Calculated properties

CaMnSb$_{3}$ (Pbcm); r²SCAN; D(E$_{F}$) with spin-orbit interaction: 0.24 per eV per atom
zinc-blende magnesium selenide (F-43m), +2.4% equibiaxial strain in (111), other strain components zero; r²SCAN; lowest optical phonon frequency at Γ (imaginary shown as negative): 251.4 cm⁻¹; orientationally averaged electronic relative permittivity ε$_{r}$,∞: 4.238; polarization-averaged long-wavelength refractive index: 2.059; optical birefringence (extraordinary minus ordinary): -0.007 [expt.: unstrained MgSe (phase not stated): refractive index 2.42 (at 589 nm); unstrained MgSe (rock-salt, Fm-3m): electronic permittivity 5.95]
Ca$_{3}$In$_{2}$Ga (P-3m1); r²SCAN; interband part of Im ε(ω) at a photon energy of 3 eV: 8.6; interband part of Im ε(ω) at a photon energy of 5 eV: 5.0
Ca4AsPO (I4mm); r2SCAN shifted to the HSE06 gap; n$_{∞}$: 2.56; electronic part of the relative permittivity (ε$_{el}$): 6.53; 589 nm refractive index: 2.89; long-wavelength birefringence: 0.077; birefringence value (Δn) at λ = 589 nm: 0.220; optical absorption edge at 1 μm⁻¹ (direct transitions only): 2.25 eV
La2ScSnO (P4/mmm); r²SCAN; G-modulus: 33.7 GPa; Young's modulus: 87.2 GPa; Poisson's ratio σ: 0.29; crystallographic density D$_{x}$: 6.43 g/cm3; bulk modulus (K): 65.4 GPa; universal anisotropic index: 2.5
La2PdGa10 (I4/mmm), (101) surface, ending in La over Ga; r²SCAN; work function φ: 3.42 eV
ScAlPAs (P3m1); GGA-PBEsol; electron band mass: 0.69 m0
Sc$_{4}$In$_{5}$Al$_{2}$ (P2/m); r²SCAN; G-modulus: 47.2 GPa; Young's modulus: 117 GPa; Poisson's ratio σ: 0.24; crystallographic density D$_{x}$: 5.66 g/cm3; bulk modulus (K): 74.0 GPa; universal anisotropic index: 0.35